compound, space group, theory, remark, total spin moment [μB/formula unit]
Nb5Fe, P4/mmm, HSE, -, 0.47
NbCr2C2, P6_3/mmc, r²SCAN, -, 0.00
CaC2-III, C2/m, r²SCAN, -, 0.00
AuF, Cmcm, r²SCAN, -, 0.00
Y4BS3, I4/mmm, GGA-PBEsol, -, 0.00
ZrRuRhAl, F-43m, r²SCAN, -, 0.00
spinel MnIn2O4, -, GGA-PBEsol, not the ground state, 5.00
IrPt6Ge, Fm-3m, r²SCAN, -, 0.00
DyBi2, Cmce, r²SCAN, 4f moments left out, 0.00
BaZnOSe, Cmcm, r²SCAN, -, 0.00
CaFe2PtO6, C2/c, HSE, -, 0.00
Zn5SeS4, I-4m2, HSE, -, 0.00
Sr2BN2(N3), P2/m, r²SCAN, -, 0.00
Mg4SnB2, Cm, r²SCAN, -, 0.00
CaSc2Se4, R-3m, HSE06+D3, -, 0.00
KCu3O2, C2/c, r²SCAN, -, 0.00